DFT results

* Rb2PdC2 (space group P-3m1): GGA-PBE cell volume 136.8 Å³, number of atoms in the cell 5
* ordered Zr3ZnAl0.5In1.5 (space group I4mm): GGA-PBEsol cell volume (24 atoms) 472.2 Å³